DFT results

SrCF in C2/m, holes
functional: HSE06 + spin-orbit coupling
remark: The holes are so heavy that they may hop rather than move in bands, which the calculation assumes
S (900 K, doping 1e+18 cm⁻³): 870 μV K⁻¹
S (900 K, doping 1e+19 cm⁻³): 672 μV K⁻¹
S (900 K, doping 1e+20 cm⁻³): 473 μV K⁻¹
S (900 K, doping 1e+21 cm⁻³): 273 μV K⁻¹